First-principles data

hexagonal Sc6AuBi2 in P-62m | r2SCAN | magnetic moment per atom: 0.60 μ_B/atom
monoclinic Mg2MnWO6 in P21/c | r2SCAN+U | magnetic moment per atom: 0.00 μ_B/atom
HfZrO4 in P2/c | r2SCAN | magnetic moment per atom: 0.00 μ_B/atom
HfSnO4 in P2/c | PBE0 | magnetic moment per atom: 0.00 μ_B/atom
NbBO4 in I41/a | r2SCAN | magnetic moment per atom: 0.00 μ_B/atom
trigonal TlCdNpCl6 in P-31c | r2SCAN+rVV10 | magnetic moment per atom: 0.44 μ_B/atom
Cu4P2O9 in Pnma | PBEsol+U | magnetic moment per atom: 0.27 μ_B/atom
AcVO4 in P21/c | r2SCAN+U | magnetic moment per atom: 0.00 μ_B/atom